compound & space group & functional & local orbital moment on Fe for spin quantisation along the a axis [μ_B] & orbital contribution to the Fe magnetic moment with spins oriented along the c axis [μ_B] \\
\hline
orthorhombic IrFeSc & Imma & r2SCAN+SOC & 0.088 & 0.074 \\